{"compound": "La6PtS5", "space_group": "C2/m, No. 12", "method": "HSE06", "calculated Eg (with SOC) [eV]": 0.00}
{"compound": "LaCoSn", "space_group": "C2/m, No. 12", "method": "r2SCAN", "fractional change in magnetic moment per fractional change in volume": 4.19, "bulk modulus [GPa]": 46.6}
{"compound": "MoIr2Al", "space_group": "P4/mmm, No. 123", "method": "PET-OMAD-S (machine-learned potential)", "volume per atom [Å³/atom]": 14}
{"compound": "Y2Pt4GaAl", "space_group": "P-3m1, No. 164", "method": "r2SCAN", "electronic density of states at the Fermi level N(EF) [per eV per atom]": 0.48}
{"compound": "Sc2VAlO6", "space_group": "R3, No. 146", "method": "r2SCAN+D3(BJ)-ATM", "maximum atom-resolved spin moment [μB]": 1.587}
{"compound": "AgCu3O4", "space_group": "P42/m, No. 84", "method": "r2SCAN+U", "net spin moment [Bohr magnetons per atom]": 0.0}
{"compound": "Zn4Ga4Al3", "space_group": "P-1", "method": "r2SCAN", "remark": "metallic, and in good metals electrons carry most of the heat", "K/G": 3.87, "longitudinal wave speed cL [km s⁻¹]": 4.14, "vt [km s⁻¹]": 1.81, "Debye-averaged speed of sound [km s⁻¹]": 2.05, "characteristic Debye temperature Θ [K]": 239, "κL,min [W/(m K)]": 0.67}
{"compound": "Mn4Al3", "space_group": "I4/mmm, No. 139", "method": "PBEsol", "ΔEf [eV/atom]": -0.2}